{"formula": "film of Pd₂B on AlGaN₂ (0001)", "xc": "r²SCAN with HSE06 band edges", "remark": "this method failed its lab check", "φBn [eV]": 2.12, "φBp [eV]": 2.07}
{"formula": "monoclinic Sb₂Te₃ (antimony tritelluride)", "sg": "C2/m", "case": "Al at the Sb position, site 4i at 0.24 0 0.68", "xc": "r²SCAN+rVV10 with HSE06 band edges", "remark": "further charges may be stable", "ε(0/-2) − Ev [eV]": 0.15, "Ec − ε(0/-2) [eV]": 0.37}